First-principles data

At the HSE06 level, B8 BaO shows a total spin moment of 0.00 μB per formula unit.

According to r2SCAN, KCo3GeAs2 in Fmmm has a total spin moment of 0.00 μB per formula unit.

At the r2SCAN level, Zr2CuSi in P2_1/m shows a net magnetic moment of 0.00 μB/formula unit.

At the PBEsol level, monoclinic MnGeO3 (remark: not the ground state) shows a total spin moment of 5.00 μB/formula unit.

According to r²SCAN+rVV10, La2ZnO4 in Pnma has a total magnetic moment per formula unit of 0.00 μB.

According to r²SCAN+rVV10, CsAu in P6_3/mmc has a magnetic moment of 0.00 μB per formula unit.

At the r2SCAN level, FeSc2S4 in Fd-3m shows a total magnetic moment of 0.00 μB/formula unit.

According to WC, Fe5Co3B8 in Cm (remark: another spin order may be lower) has a magnetic moment of 5.95 μB/formula unit.

At the HSE06 level, K2NaGaP2 in Ibam shows a magnetic moment of 0.00 μB per formula unit.

At the r²SCAN+rVV10 level, TiTaTe4 in P-3m1 shows a magnetic moment of 0.00 μB/formula unit.

At the HSE06+D3 level, C20H18O2N4 in C2/m shows a magnetic moment of 0.00 μB/formula unit.

According to r2SCAN, Na4CaPbIn2SeS7 in Pm has a net magnetic moment of 0.00 μB/formula unit.

At the HSE06 level, K2GaAlTeSe3 in Cmmm shows a total spin moment of 0.00 μB per formula unit.

According to r2SCAN, NiZr8As4Te8 in R3m has a magnetic moment per formula unit of 0.00 μB.

At the SCAN level, AlB2-type CrB2 (remark: other calculations of this phase find no net moment) shows a total magnetic moment of 2.04 μB/formula unit.

At the r²SCAN+U level, VO2 in Cmcm shows a magnetic moment of 0.00 μB per formula unit.